Computed values

Task: estimate the r²SCAN shifted to the HSE06 gap with spin–orbit coupling result for AcH2At [P-3m1].
Answer: calculated absorption onset relative to the band gap 0.61 eV, absorption threshold for vertical transitions at α = 10 μm⁻¹ 3.42 eV, optical absorption coefficient for vertical transitions at a wavelength of 589 nm 0.00 per μm and photovoltaic efficiency limit of a 0.5 μm film from direct optical transitions 2.7 %

Task: estimate the r²SCAN+U shifted to the HSE06 gap result for Cu₂FeCrO₄ [P3̄m1].
Answer: calculated absorption onset relative to the band gap 0.01 eV, absorption threshold for vertical transitions at α = 10 μm⁻¹ 2.58 eV, optical absorption coefficient for vertical transitions at a wavelength of 589 nm 5.4 per μm and photovoltaic efficiency limit of a 0.5 μm film from direct optical transitions 27.4 %

Q: What does r²SCAN+rVV10 shifted to the HSE06 gap give for VN₃S₂Br₂ [P1̄]?
A: The calculated absorption onset relative to the band gap is 0.07 eV, the absorption threshold for vertical transitions at α = 10 μm⁻¹ is 2.72 eV, the optical absorption coefficient for vertical transitions at a wavelength of 589 nm is 4.0 per μm and the photovoltaic efficiency limit of a 0.5 μm film from direct optical transitions is 28.1 %.

Task: estimate the r²SCAN shifted to the HSE06 gap result for ZnRhF₆ [P3̄1c].
Answer: calculated absorption onset relative to the band gap 0.04 eV, absorption threshold for vertical transitions at α = 10 μm⁻¹ 3.37 eV, optical absorption coefficient for vertical transitions at a wavelength of 589 nm 0.00 per μm and photovoltaic efficiency limit of a 0.5 μm film from direct optical transitions 7.9 %

Q: What does r²SCAN+rVV10 shifted to the HSE06 gap give for Se₂S [P1]?
A: The calculated absorption onset relative to the band gap is 0.14 eV, the absorption threshold for vertical transitions at α = 10 μm⁻¹ is 2.95 eV, the optical absorption coefficient for vertical transitions at a wavelength of 589 nm is 0.00 per μm and the photovoltaic efficiency limit of a 0.5 μm film from direct optical transitions is 10.9 %.

Q: What does r²SCAN+U+rVV10 shifted to the HSE06 gap give for CsCd₂MnBr₈ [P1̄]?
A: The calculated absorption onset relative to the band gap is 0.06 eV, the absorption threshold for vertical transitions at α = 10 μm⁻¹ is 1.59 eV, the optical absorption coefficient for vertical transitions at a wavelength of 589 nm is 13 per μm and the photovoltaic efficiency limit of a 0.5 μm film from direct optical transitions is 28.6 %.

Q: What does r²SCAN+rVV10 shifted to the HSE06 gap give for HgCd3S4 [Pmn21]?
A: The calculated absorption onset relative to the band gap is 0.03 eV, the absorption threshold for vertical transitions at α = 10 μm⁻¹ is 3.07 eV, the optical absorption coefficient for vertical transitions at a wavelength of 589 nm is 4.9 per μm and the photovoltaic efficiency limit of a 0.5 μm film from direct optical transitions is 26.6 %.

Q: What does r²SCAN+rVV10 shifted to the HSE06 gap give for Rb2OsBr6 [I4/mmm]?
A: The calculated absorption onset relative to the band gap is 1.20 eV, the absorption threshold for vertical transitions at α = 10 μm⁻¹ is 2.61 eV, the optical absorption coefficient for vertical transitions at a wavelength of 589 nm is 0.54 per μm and the photovoltaic efficiency limit of a 0.5 μm film from direct optical transitions is 8.0 %.

Q: What does r²SCAN+rVV10 shifted to the HSE06 gap give for SnGe₂Se₂S [Cmc2₁]?
A: The calculated absorption onset relative to the band gap is 0.38 eV, the absorption threshold for vertical transitions at α = 10 μm⁻¹ is 2.42 eV, the optical absorption coefficient for vertical transitions at a wavelength of 589 nm is 1.9 per μm and the photovoltaic efficiency limit of a 0.5 μm film from direct optical transitions is 16.5 %.

Q: What does r²SCAN shifted to the HSE06 gap give for RaAuO₂ [C2/m]?
A: The calculated absorption onset relative to the band gap is 0.72 eV, the absorption threshold for vertical transitions at α = 10 μm⁻¹ is 3.77 eV, the optical absorption coefficient for vertical transitions at a wavelength of 589 nm is 0.00 per μm and the photovoltaic efficiency limit of a 0.5 μm film from direct optical transitions is 2.7 %.

Q: What does r²SCAN shifted to the HSE06 gap give for K2Ag2TeO6 [C2/m]?
A: The calculated absorption onset relative to the band gap is 0.08 eV, the absorption threshold for vertical transitions at α = 10 μm⁻¹ is 2.06 eV and the photovoltaic efficiency limit of a 0.5 μm film from direct optical transitions is 20.5 %.

Task: estimate the r²SCAN+U shifted to the HSE06 gap result for Li5VO(PO4)2 [Ibam].
Answer: calculated absorption onset relative to the band gap 0.00 eV, absorption threshold for vertical transitions at α = 10 μm⁻¹ 3.07 eV, optical absorption coefficient for vertical transitions at a wavelength of 589 nm 0.00 per μm and photovoltaic efficiency limit of a 0.5 μm film from direct optical transitions 3.0 %